- rhombohedral Cs5K3Cl8 in No. 166: r2SCAN + SOC VB spin splitting 0.00 meV, linear-in-k valence-band spin-splitting parameter 0.00 eV Å, conduction band spin-splitting energy 0.00 meV, linear spin-splitting coefficient of the conduction band 0.00 eV Å
- orthorhombic BaYCuSeS2 in No. 63: r2SCAN + SOC VB spin splitting 0.00 meV, linear-in-k valence-band spin-splitting parameter 0.00 eV Å, conduction band spin-splitting energy 0.00 meV, linear spin-splitting coefficient of the conduction band 0.00 eV Å
- monoclinic mercuric tungstate in No. 15: r2SCAN + SOC VB spin splitting 0.00 meV, linear-in-k valence-band spin-splitting parameter 0.00 eV Å, conduction band spin-splitting energy 0.00 meV, linear spin-splitting coefficient of the conduction band 0.00 eV Å
- monoclinic Sr3O2Cl2 in No. 12: r2SCAN + SOC VB spin splitting 0.00 meV, linear-in-k valence-band spin-splitting parameter 0.00 eV Å, conduction band spin-splitting energy 0.00 meV, linear spin-splitting coefficient of the conduction band 0.00 eV Å